Calculations on PbFe3P4O14 in P21/c with r²SCAN+U yield an E_hull of 0.0 meV/atom, a density of 4.56 g/cc and a formation energy per atom including spin-orbit coupling of -2.229 eV/atom. With r2SCAN meta-GGA, we obtain for CuCaGe2O6 in P21/c an E_hull of 38 meV/atom, an atomisation energy per atom of 5.02 eV/atom and a density of 4.88 g/cc. With r²SCAN+rVV10, we obtain for Al2EuBr8 in P2/c an E_hull of 0.0 meV/atom, an atomisation energy per atom of 3.54 eV/atom and a density of 3.91 g/cc. Calculations on FeCuAgF6 in C2/c with r²SCAN+U yield an E_hull of 41 meV/atom and a density of 4.57 g/cc. With r²SCAN+U, we obtain for RbBaMoF6 in P-31c an E_hull of 58 meV/atom and a density of 4.20 g/cc. With r²SCAN+rVV10, we obtain for AuAlTe2 in P-1 an E_hull of 68 meV/atom, an atomisation energy per atom of 3.42 eV/atom, a density of 6.88 g/cc and a formation energy per atom including spin-orbit coupling of -0.271 eV/atom. With r2SCAN meta-GGA, we obtain for Cs2YbP2O7 in Cm an E_hull of 28 meV/atom, an atomisation energy per atom of 5.17 eV/atom, a density of 5.06 g/cc and a formation energy per atom including spin-orbit coupling of -2.655 eV/atom. Calculations on Zn4Ho8Ba5O21 in I4/m with r2SCAN meta-GGA (remark: 4f levels left out) yield an E_hull of 0.0 meV/atom and a density of 8.12 g/cc. Calculations on PtCaF5 in C2/c with r2SCAN meta-GGA yield an E_hull of 106 meV/atom, an atomisation energy per atom of 4.30 eV/atom, a density of 4.92 g/cc and a formation energy per atom including spin-orbit coupling of -2.578 eV/atom. With r²SCAN+rVV10, we obtain for As2O3 in C2 an E_hull of 15 meV/atom, an atomisation energy per atom of 4.22 eV/atom and a density of 3.98 g/cc. Experiment gives As2O3 (phase not stated) a cohesive energy of 4.16 eV per atom (heats of formation) and a density of 3860 kg/m³ (293 K). Calculations on Te-I with r²SCAN+rVV10 yield an E_hull of 0.0 meV/atom, an atomisation energy per atom of 2.51 eV/atom and a density of 6.19 g/cc. In experiments on Te (P3121), the cohesive energy is 46 kcal/mol (0 K) and the density is 6.24 g/cm³ (hexagonal-rhombohedral, metallic). With r²SCAN+rVV10, we obtain for Ag2CeBa2S5 in C2/m an E_hull of 0.0 meV/atom, an atomisation energy per atom of 4.75 eV/atom and a density of 5.21 g/cc. Calculations on C18H15N3O4 in P-1 with r²SCAN+rVV10 yield an E_hull of 252 meV/atom, an atomisation energy per atom of 5.16 eV/atom and a density of 1.52 g/cc. Calculations on MnCaO3 in Cmcm with r²SCAN+U yield an E_hull of 21 meV/atom and a density of 4.61 g/cc. Calculations on Sn2OBr2 in C2/m with r²SCAN+rVV10 yield an E_hull of 33 meV/atom, an atomisation energy per atom of 3.60 eV/atom, a density of 5.03 g/cc and a formation energy per atom including spin-orbit coupling of -1.040 eV/atom. Calculations on V4O7F5 in P1 with r²SCAN+U yield an E_hull of 7 meV/atom and a density of 3.40 g/cc. With r²SCAN+U, we obtain for V5SbP6O24 in P1 an E_hull of 92 meV/atom, a density of 3.62 g/cc and a formation energy per atom including spin-orbit coupling of -2.405 eV/atom. Calculations on HgSb2S4 in C2/m with r²SCAN+rVV10 yield an E_hull of 2 meV/atom, an atomisation energy per atom of 2.96 eV/atom, a density of 5.44 g/cc and a formation energy per atom including spin-orbit coupling of -0.290 eV/atom. With r²SCAN+U, we obtain for Ni3OF5 in Pmn21 an E_hull of 67 meV/atom and a density of 4.80 g/cc. Calculations on Na2NpF6 in P321 with r²SCAN+U yield an E_hull of 0.0 meV/atom and a density of 5.86 g/cc. With r2SCAN meta-GGA, we obtain for Sr2NBr in R-3m an E_hull of 0.0 meV/atom, an atomisation energy per atom of 3.95 eV/atom and a density of 4.55 g/cc. Calculations on Mo2FeTlO8 in Pnma with r²SCAN+U yield an E_hull of 0.0 meV/atom, a density of 5.10 g/cc and a formation energy per atom including spin-orbit coupling of -1.785 eV/atom. Calculations on WZn2CaN4 in Pmn21 with r2SCAN meta-GGA yield an E_hull of 4 meV/atom, an atomisation energy per atom of 4.73 eV/atom, a density of 6.33 g/cc and a formation energy per atom including spin-orbit coupling of -0.705 eV/atom. With r2SCAN meta-GGA, we obtain for Y2CaK7B15O30 in R32 an E_hull of 2 meV/atom, an atomisation energy per atom of 6.27 eV/atom and a density of 2.47 g/cc. With r²SCAN+rVV10, we obtain for InCdNaCl4 in P21/m an E_hull of 100 meV/atom, an atomisation energy per atom of 2.90 eV/atom and a density of 3.37 g/cc. With r2SCAN meta-GGA, we obtain for NaLiCO3 in P-62m an E_hull of 13 meV/atom, an atomisation energy per atom of 5.07 eV/atom and a density of 2.26 g/cc. With r²SCAN+rVV10, we obtain for C10H10Cl2 in P21 an E_hull of 111 meV/atom, an atomisation energy per atom of 4.81 eV/atom and a density of 1.54 g/cc. Calculations on CuKBr2 in Cmcm with r²SCAN+rVV10 yield an E_hull of 30 meV/atom, an atomisation energy per atom of 3.14 eV/atom and a density of 3.97 g/cc. With r²SCAN+rVV10, we obtain for HfAgRbTeSe2 in P21/m an E_hull of 0.0 meV/atom, an atomisation energy per atom of 4.26 eV/atom, a density of 6.51 g/cc and a formation energy per atom including spin-orbit coupling of -1.158 eV/atom. With r2SCAN meta-GGA, we obtain for Gd2S3-type Sc2O3 an E_hull of 151 meV/atom, an atomisation energy per atom of 7.02 eV/atom and a density of 4.44 g/cc. When Sc2O3 (Ia-3) is measured, the cohesive energy is 7.07 eV per atom (heats of formation) and the density is 3.86 g/cm³ (calculated theoretical (pore-free) density). With r²SCAN+rVV10, we obtain for VAg3Te4 in Pmn21 an E_hull of 161 meV/atom, an atomisation energy per atom of 3.15 eV/atom, a density of 6.11 g/cc and a formation energy per atom including spin-orbit coupling of -0.083 eV/atom. Calculations on Cs3PrP2O8 in P-3m1 with r2SCAN meta-GGA (remark: 4f levels left out) yield an E_hull of 0.0 meV/atom and a density of 4.62 g/cc.